DFT results

[DFT (r2SCAN)] ordered In₀.₅Ga₀.₅N [Pmc2₁, no. 26], self-trapped hole polaron (remark: no self-trapped carrier was found): self-trapping energy = 0.00 eV